Simulation summary

When perovskite calcium ruthenium trioxide is calculated with r²SCAN, the field gradient Vzz (Ca) is -2.03 ×10²¹ V/m², the field gradient's asymmetry (Ca) is 0.02, the quadrupole coupling size (Ca) is 2.00 MHz, the highest NQR line (Ca) is 0.428 MHz, the field gradient Vzz (Ru) is -2.32 ×10²¹ V/m² and the field gradient's asymmetry (Ru) is 0.67.
We ran r²SCAN on NbNiRuGa (space group I$\bar{4}$m2) and found that its field gradient Vzz (Nb) is -0.54 ×10²¹ V/m², its field gradient's asymmetry (Nb) is 0.00, its quadrupole coupling size (Nb) is 4.19 MHz, its highest NQR line (Nb) is 0.698 MHz, its field gradient Vzz (Ni) is -4.35 ×10²¹ V/m² and its field gradient's asymmetry (Ni) is 0.00.
We ran r²SCAN+rVV10 on Fr$_6$ICl$_5$ (space group C2/m) and found that its field gradient Vzz (I) is -1.08 ×10²¹ V/m², its field gradient's asymmetry (I) is 0.10, its quadrupole coupling size (I) is 18.0 MHz and its highest NQR line (I) is 5.39 MHz.
When Fe$_4$Ir$_5$Ga (space group P4/mmm) is calculated with r²SCAN, the field gradient Vzz (Ga) is -1.90 ×10²¹ V/m², the field gradient's asymmetry (Ga) is 0.00, the quadrupole coupling size (Ga) is 7.85 MHz and the highest NQR line (Ga) is 3.92 MHz.
We ran r²SCAN on Sr2Pd4Zn5 (space group Fmmm) and found that its field gradient Vzz (Sr) is 8.68 ×10²¹ V/m², its field gradient's asymmetry (Sr) is 0.02, its quadrupole coupling size (Sr) is 64.0 MHz, its highest NQR line (Sr) is 10.7 MHz, its field gradient Vzz (Pd) is -1.67 ×10²¹ V/m² and its field gradient's asymmetry (Pd) is 0.12.
When K$_2$MgPd$_2$O$_6$ (space group C2/m) is calculated with r²SCAN, the field gradient Vzz (K) is -5.13 ×10²¹ V/m², the field gradient's asymmetry (K) is 0.02, the quadrupole coupling size (K) is 7.49 MHz, the highest NQR line (K) is 3.74 MHz, the field gradient Vzz (Mg) is 1.26 ×10²¹ V/m² and the field gradient's asymmetry (Mg) is 0.03.
When HfRh$_3$ (space group Pm$\bar{3}$m) is calculated with r²SCAN, the field gradient Vzz (Hf) is 0.00 ×10²¹ V/m², the field gradient Vzz (Rh) is -3.83 ×10²¹ V/m² and the field gradient's asymmetry (Rh) is 0.00.
We ran r²SCAN on Sc$_2$Pd$_3$Ga$_2$ (space group C2/m) and found that its field gradient Vzz (Sc) is 2.05 ×10²¹ V/m², its field gradient's asymmetry (Sc) is 0.95, its quadrupole coupling size (Sc) is 10.9 MHz, its highest NQR line (Sc) is 2.11 MHz, its field gradient Vzz (Ga) is -5.03 ×10²¹ V/m² and its field gradient's asymmetry (Ga) is 0.53.
We ran r²SCAN on V$_4$Mo$_5$Cr (space group P4/mmm) and found that its field gradient Vzz (Cr) is -1.02 ×10²¹ V/m², its field gradient's asymmetry (Cr) is 0.00, its quadrupole coupling size (Cr) is 3.70 MHz and its highest NQR line (Cr) is 1.85 MHz.
We ran r²SCAN on Ca$_2$Rh$_3$As$_4$ (space group Fmmm) and found that its field gradient Vzz (Ca) is 0.91 ×10²¹ V/m², its field gradient's asymmetry (Ca) is 0.25, its quadrupole coupling size (Ca) is 0.898 MHz, its highest NQR line (Ca) is 0.191 MHz, its field gradient Vzz (As) is -15.9 ×10²¹ V/m² and its field gradient's asymmetry (As) is 0.15.
We ran r²SCAN on LaIrPF (space group P4/nmm) and found that its field gradient Vzz (La) is -5.84 ×10²¹ V/m², its field gradient's asymmetry (La) is 0.00, its quadrupole coupling size (La) is 29.1 MHz, its highest NQR line (La) is 6.24 MHz, its field gradient Vzz (P) is -4.43 ×10²¹ V/m² and its field gradient's asymmetry (P) is 0.00.
When NaAgOsCl$_6$ (space group P$\bar{3}$1c) is calculated with r²SCAN, the field gradient Vzz (Na) is 0.32 ×10²¹ V/m², the quadrupole coupling size (Na) is 0.796 MHz and the highest NQR line (Na) is 0.398 MHz.
When RbNi$_2$F$_6$ (space group Fd$\bar{3}$m) is calculated with r²SCAN+U, the field gradient Vzz (Ni) is -0.32 ×10²¹ V/m², the field gradient's asymmetry (Ni) is 0.02, the quadrupole coupling size (Ni) is 1.27 MHz, the highest NQR line (Ni) is 0.634 MHz and the field gradient Vzz (F) is 14.5 ×10²¹ V/m².
When Mg$_4$MnTe$_4$Se (space group I$\bar{4}$) is calculated with r²SCAN+rVV10, the field gradient Vzz (Mg) is -0.32 ×10²¹ V/m², the field gradient's asymmetry (Mg) is 0.35, the quadrupole coupling size (Mg) is 1.56 MHz, the highest NQR line (Mg) is 0.458 MHz, the field gradient Vzz (Mn) is 0.085 ×10²¹ V/m² and the field gradient's asymmetry (Mn) is 0.00.
When TiPtCu$_2$Zn (space group P2$_1$/m) is calculated with r²SCAN, the field gradient Vzz (Ti) is 2.48 ×10²¹ V/m², the field gradient's asymmetry (Ti) is 0.55, the quadrupole coupling size (Ti) is 14.8 MHz, the highest NQR line (Ti) is 3.08 MHz, the field gradient Vzz (Zn) is -1.90 ×10²¹ V/m² and the field gradient's asymmetry (Zn) is 0.25.
When RhPd$_2$Al$_2$ (space group Cmmm) is calculated with r²SCAN, the field gradient Vzz (Al) is 0.05 ×10²¹ V/m², the field gradient's asymmetry (Al) is 0.84, the quadrupole coupling size (Al) is 0.181 MHz and the highest NQR line (Al) is 0.049 MHz.
When Ca2Au4InAl3 (space group P-4m2) is calculated with r²SCAN, the field gradient Vzz (Ca) is 1.04 ×10²¹ V/m², the field gradient's asymmetry (Ca) is 0.14, the quadrupole coupling size (Ca) is 1.03 MHz, the highest NQR line (Ca) is 0.220 MHz, the field gradient Vzz (In) is -2.67 ×10²¹ V/m² and the field gradient's asymmetry (In) is 0.00.
We ran r²SCAN on TiNi$_{12}$Al$_3$ (space group P4/mmm) and found that its field gradient Vzz (Ti) is 0.36 ×10²¹ V/m², its field gradient's asymmetry (Ti) is 0.00, its quadrupole coupling size (Ti) is 2.16 MHz and its highest NQR line (Ti) is 0.463 MHz.
We ran r²SCAN on Fe$_{10}$Al$_6$B (space group P$\bar{3}$1m) and found that its field gradient Vzz (Al) is -1.69 ×10²¹ V/m², its field gradient's asymmetry (Al) is 0.82, its quadrupole coupling size (Al) is 6.01 MHz, its highest NQR line (Al) is 1.64 MHz, its field gradient Vzz (B) is -0.21 ×10²¹ V/m² and its field gradient's asymmetry (B) is 0.00.
We ran r²SCAN on Ba$_2$PdGe$_6$ (space group P$\bar{3}$m1) and found that its field gradient Vzz (Ba) is -1.72 ×10²¹ V/m², its field gradient's asymmetry (Ba) is 0.00, its quadrupole coupling size (Ba) is 9.82 MHz, its highest NQR line (Ba) is 4.91 MHz, its field gradient Vzz (Pd) is -9.30 ×10²¹ V/m² and its field gradient's asymmetry (Pd) is 0.00.
When Y$_2$BiO$_5$ (space group P2$_1$/c) is calculated with r²SCAN, the field gradient Vzz (Bi) is -35.2 ×10²¹ V/m², the field gradient's asymmetry (Bi) is 0.20, the quadrupole coupling size (Bi) is 359 MHz and the highest NQR line (Bi) is 59.6 MHz.
We ran r²SCAN on Sr$_3$Ga$_2$ZrO$_8$ (space group P$\bar{3}$m1) and found that its field gradient Vzz (Ga) is -10.8 ×10²¹ V/m², its field gradient's asymmetry (Ga) is 0.00, its quadrupole coupling size (Ga) is 44.8 MHz, its highest NQR line (Ga) is 22.4 MHz, its field gradient Vzz (Zr) is -3.88 ×10²¹ V/m² and its field gradient's asymmetry (Zr) is 0.00.
When GaBF$_4$ (space group I$\bar{4}$2m) is calculated with r²SCAN, the field gradient Vzz (Ga) is -0.11 ×10²¹ V/m², the field gradient's asymmetry (Ga) is 0.00, the quadrupole coupling size (Ga) is 0.454 MHz, the highest NQR line (Ga) is 0.227 MHz, the field gradient Vzz (B) is -0.016 ×10²¹ V/m² and the field gradient's asymmetry (B) is 0.00.
We ran r²SCAN on β-vanadyl phosphate and found that its field gradient Vzz (V) is 1.54 ×10²¹ V/m², its field gradient's asymmetry (V) is 0.60, its quadrupole coupling size (V) is 1.94 MHz, its highest NQR line (V) is 0.400 MHz, its field gradient Vzz (P) is 1.44 ×10²¹ V/m² and its field gradient's asymmetry (P) is 0.63.
We ran r²SCAN on β-Mg2P2O7 (space group C2/m) and found that its field gradient Vzz (Mg) is 1.81 ×10²¹ V/m², its field gradient's asymmetry (Mg) is 0.09, its quadrupole coupling size (Mg) is 8.69 MHz, its highest NQR line (Mg) is 2.60 MHz, its field gradient Vzz (P) is 6.82 ×10²¹ V/m² and its field gradient's asymmetry (P) is 0.05.
When Bi$_3$SbSe$_3$ (space group P2$_1$/m) is calculated with r²SCAN+rVV10, the field gradient Vzz (Sb) is -3.03 ×10²¹ V/m², the field gradient's asymmetry (Sb) is 0.45, the quadrupole coupling size (Sb) is 39.8 MHz and the highest NQR line (Sb) is 11.5 MHz.
When ZnH$_2$Cl$_2$ (space group P4$_2$/mmc) is calculated with r²SCAN+rVV10, the field gradient Vzz (Zn) is 0.59 ×10²¹ V/m², the field gradient's asymmetry (Zn) is 0.00, the quadrupole coupling size (Zn) is 1.73 MHz, the highest NQR line (Zn) is 0.518 MHz, the field gradient Vzz (H) is 3.23 ×10²¹ V/m² and the field gradient's asymmetry (H) is 0.00.
When C24H24Cl2CuN8O10 (space group P-1) is calculated with r²SCAN+rVV10, the field gradient Vzz (Cu) is -13.2 ×10²¹ V/m², the field gradient's asymmetry (Cu) is 0.09, the quadrupole coupling size (Cu) is 70.0 MHz, the highest NQR line (Cu) is 35.0 MHz, the field gradient Vzz (Cl) is 0.85 ×10²¹ V/m² and the field gradient's asymmetry (Cl) is 0.25.
When Sc$_5$Rh$_6$Sn (space group Immm) is calculated with r²SCAN, the field gradient Vzz (Sn) is 1.72 ×10²¹ V/m² and the field gradient's asymmetry (Sn) is 0.01.
We ran r²SCAN+rVV10 on CsTmCdTe$_3$ (space group Cmcm) and found that its field gradient Vzz (Cs) is 3.66 ×10²¹ V/m², its field gradient's asymmetry (Cs) is 0.20, its quadrupole coupling size (Cs) is 0.304 MHz, its highest NQR line (Cs) is 0.065 MHz, its field gradient Vzz (Cd) is -4.99 ×10²¹ V/m² and its field gradient's asymmetry (Cd) is 0.46.
When KAg$_5$F$_8$ (space group P1) is calculated with r²SCAN, the field gradient Vzz (K) is -3.51 ×10²¹ V/m², the field gradient's asymmetry (K) is 0.05, the quadrupole coupling size (K) is 5.11 MHz and the highest NQR line (K) is 2.56 MHz.
We ran r²SCAN on Cu$_3$SbS$_4$ (space group Pmn2$_1$) and found that its field gradient Vzz (Sb) is 1.07 ×10²¹ V/m², its field gradient's asymmetry (Sb) is 0.56, its quadrupole coupling size (Sb) is 14.1 MHz and its highest NQR line (Sb) is 4.02 MHz.